Calculated properties

Compound  Space group  Method  Hull distance [meV/atom]  Atomization energy per atom [eV per atom]  Density of states at the Fermi level [per eV per atom]  Unenhanced Sommerfeld coefficient γ [mJ/(mol K²)]  ρ [g/cc]  ΔH_f (incl. SOC) [eV per atom]
Ge2Ir  Pnnm  r2SCAN  37  5.19  0.38  2.67  10.9  -0.216